Crystal; Symmetry; Functional; Magnetic moment per formula unit [μB]
HgSn3Se7; No. 148; r2SCAN+rVV10; 0.00
CrNbO4; I-4m2; TPSS; 2.99